DFT results

stannite-type CuZn₂InS₄, temperature: 300, mass of: S, mass: 79.0 / Boltzmann equation in the hybrid HSE06, with S's mass set to 79 / proportion of lattice thermal conductivity due to interband phonon tunnelling at room temperature (Boltzmann transport, HSE06, modified mass for one element) 1.82 % / 4ph share of the total scattering rate of heat-carrying phonons at room temperature (HSE06 phonon BTE, mass substitution on one element) 12.6 % / median mean free path for heat conduction at room temperature from the phonon Boltzmann equation with HSE06 and a modified mass for one element 116.8 nm / a-axis phonon thermal conductivity κph at room temperature from HSE06 Boltzmann transport with one element's mass artificially changed 9.09 W/(m·K) / b-axis lattice thermal conductivity κ_lat at room temperature with mass substitution on one element (HSE06, phonon BTE) 9.09 W/(m·K) / κ_lat,c (300 K, BTE, HSE06, mass substitution on one element) 9.01 W/(m·K)
Rh2O3 (space group R-3c), temperature: 300, mass of: Rh, mass: 27.0 / Boltzmann equation in the hybrid HSE06, with Rh's mass set to 27 / proportion of lattice thermal conductivity due to interband phonon tunnelling at room temperature (Boltzmann transport, HSE06, modified mass for one element) 0.34 % / 4ph share of the total scattering rate of heat-carrying phonons at room temperature (HSE06 phonon BTE, mass substitution on one element) 2.1 % / median mean free path for heat conduction at room temperature from the phonon Boltzmann equation with HSE06 and a modified mass for one element 121.4 nm / a-axis phonon thermal conductivity κph at room temperature from HSE06 Boltzmann transport with one element's mass artificially changed 106.55 W/(m·K) / b-axis lattice thermal conductivity κ_lat at room temperature with mass substitution on one element (HSE06, phonon BTE) 106.55 W/(m·K) / κ_lat,c (300 K, BTE, HSE06, mass substitution on one element) 132.14 W/(m·K)
wurtsalt ZnZrN₂, temperature: 300, mass of: Zn, mass: 14.0 / Boltzmann equation in the hybrid HSE06, with Zn's mass set to 14 / proportion of lattice thermal conductivity due to interband phonon tunnelling at room temperature (Boltzmann transport, HSE06, modified mass for one element) 1.89 % / 4ph share of the total scattering rate of heat-carrying phonons at room temperature (HSE06 phonon BTE, mass substitution on one element) 8.1 % / median mean free path for heat conduction at room temperature from the phonon Boltzmann equation with HSE06 and a modified mass for one element 53.7 nm / a-axis phonon thermal conductivity κph at room temperature from HSE06 Boltzmann transport with one element's mass artificially changed 14.20 W/(m·K) / b-axis lattice thermal conductivity κ_lat at room temperature with mass substitution on one element (HSE06, phonon BTE) 14.20 W/(m·K) / κ_lat,c (300 K, BTE, HSE06, mass substitution on one element) 13.27 W/(m·K)